Simulation summary

Compound	Space group	Theory	Result
HfSTe	P-3m1, No. 164	vdW-DF	unit cell volume 174.0 Å³; number of formula units Z 2
bowieite (rhodium sesquisulfide)	-	revPBE	unit cell volume (20 atoms) 323.4 Å³
KAg2TaS4	I-42m, No. 121	r2SCAN+rVV10	unit cell volume (Z = 2) 388.5 Å³
CsAgSi2Te4	P2/m	r2SCAN+rVV10	unit cell volume (Z = 1) 287.4 Å³
CsScCl4	Pbcn, No. 60	r2SCAN+rVV10	unit cell volume (Z = 4) 856.8 Å³
AcO	Fm-3m	DFT-PBE	unit cell volume (8 atoms) 155.9 Å³; volume per atom 19.49 Å³
YIn3O6	P2/c, No. 13	DFT-r2SCAN	unit cell volume (Z = 8) 1086 Å³; volume per atom 13.57 Å³
C10F4N4S4	P21/c, No. 14	r2SCAN+D3(BJ)	unit cell volume 624.4 Å³; number of atoms in the cell 44
SrBaTi2O6	Fm-3m	SevenNet-0 (machine-learned potential)	unit cell volume (40 atoms) 508.5 Å³
K2TlInCl8	I-4, No. 82	PBEsol+D3(BJ)	unit cell volume 665.5 Å³; number of atoms in the cell 24
BaHf4S8	R-3m, No. 166	r2SCAN+rVV10	unit cell volume (hexagonal axes, 39 atoms) 1014 Å³; volume per atom 26.00 Å³
Hf3Cu2AgS8	R-3m, No. 166	DFT-r2SCAN	unit cell volume (hexagonal axes, Z = 3) 844.3 Å³; volume per atom 20.10 Å³
MgHgSiGeP4	I-4, No. 82	PET-MAD-S 1.6+D3(BJ) (machine-learned potential)	unit cell volume (16 atoms) 340.9 Å³; volume per atom 21.30 Å³
SrPdGe2	Cmcm, No. 63	DFT-r2SCAN	unit cell volume 347.7 Å³; number of atoms in the cell 16; volume per atom 21.73 Å³
YAG (Y3Al5O12)	Ia-3d	vdW-DF2	unit cell volume (Z = 8) 1840 Å³
Sc3Sb2S	Immm, No. 71	DFT-r2SCAN	unit cell volume 274.1 Å³; number of atoms in the cell 12
CoNi2Cu2	I4/mmm	MACE-MPA-0 (machine-learned potential)	unit cell volume (Z = 2) 114.1 Å³
D023 hafnium trialuminide	-	B3LYP	unit cell volume (16 atoms) 277.6 Å³
KRbCo2F6	Fm-3m, No. 225	DFT-PBEsol	unit cell volume (40 atoms) 531.2 Å³; volume per atom 13.28 Å³
Rb5AsS4Br2	Amm2, No. 38	r2SCAN+rVV10	unit cell volume (Z = 2) 862.1 Å³; volume per atom 35.92 Å³
VSnO4	Pnc2, No. 30	rSCAN	unit cell volume 129.7 Å³; number of formula units Z 2
PtSi2C2Sn	Imm2, No. 44	DFT-PBEsol	unit cell volume (12 atoms) 170.8 Å³
Na2B8O13	P21/c	rev-vdW-DF2	unit cell volume 962.3 Å³; number of formula units Z 4; volume per atom 10.46 Å³
KHgAlBr4	Imma, No. 74	r2SCAN+rVV10	unit cell volume (28 atoms) 1007 Å³
B5Al2As3Sb4	R3m, No. 160	DFT-PBEsol	unit cell volume (hexagonal axes, 42 atoms) 764.1 Å³
tritin tetraoxide (Sn3O4)	P21/c, No. 14	r2SCAN+rVV10	unit cell volume 226.1 Å³; number of formula units Z 2; volume per atom 16.15 Å³
YCrWO6	Pna21, No. 33	DFT-r2SCAN	unit cell volume (36 atoms) 411.5 Å³
HfSb	Pm-3m, No. 221	CHGNet 0.3.0 (machine-learned potential)	unit cell volume (2 atoms) 44.86 Å³
Ga5AlSb6	R3	DFT-PBEsol	unit cell volume (hexagonal axes, Z = 3) 1032 Å³
Ru2Pt	R32, No. 155	PET-OMat-S (machine-learned potential)	unit cell volume (hexagonal axes, 18 atoms) 258.5 Å³
LuCuTe2	R3m, No. 160	DFT-r2SCAN	unit cell volume (hexagonal axes, Z = 3) 336.2 Å³
cadmium(II) selenide (CdSe)	R3m, No. 160	DFT-r2SCAN	unit cell volume (hexagonal axes) 520.6 Å³; number of atoms in the cell 18